First-principles data

We ran PBEsol on ZrPdSb in Pnma and found that its volume of the conventional unit cell (Z = 4) is 230.4 Å³.
When VO2(M1) is calculated with r2SCAN+U+rVV10, the volume of the conventional unit cell is 117.7 Å³, the number of formula units Z is 4 and the volume per atom is 9.810 Å³.
When LuKTe2 in I4/mcm, No. 140 is calculated with SevenNet-0 (machine-learned potential), the volume of the conventional unit cell is 599.9 Å³ and the number of formula units Z is 4.
We ran PET-OMat-S (machine-learned potential) on CaCd3 in Pm-3m, No. 221 and found that its volume of the conventional unit cell is 102.9 Å³ and its number of formula units Z is 1.
We ran LDA on In4As3Sb in R3m, No. 160 and found that its volume of the conventional unit cell (hexagonal axes) is 699.1 Å³ and its number of formula units Z is 3.
When CdSiN2 in R3m, No. 160 is calculated with PBE, the volume of the conventional unit cell (hexagonal axes) is 150.6 Å³, the number of atoms in the cell is 12 and the volume per atom is 12.55 Å³.
We ran r2SCAN+D3(BJ) on C2H8IN in C2/m, No. 12 and found that its volume of the conventional unit cell (Z = 4) is 536.9 Å³ and its volume per atom is 11.18 Å³.
When 2H-GaAs is calculated with HSE06, the volume of the conventional unit cell (Z = 2) is 91.43 Å³ and the volume per atom is 22.86 Å³.
We ran SevenNet-l3i5 (machine-learned potential) on CaIrS2O in Cmcm, No. 63 and found that its volume of the conventional unit cell is 338.2 Å³, its number of atoms in the cell is 20 and its volume per atom is 16.91 Å³.
When ScUBr6 in C2/m is calculated with r2SCAN+rVV10, the volume of the conventional unit cell is 521.0 Å³ and the number of atoms in the cell is 16.
When Zr2Nb2Zn in I4/mmm, No. 139 is calculated with r2SCAN, the volume of the conventional unit cell is 192.2 Å³ and the number of atoms in the cell is 10.
When Li2Al2SeS3 in C2, No. 5 is calculated with r2SCAN, the volume of the conventional unit cell is 328.5 Å³ and the number of atoms in the cell is 16.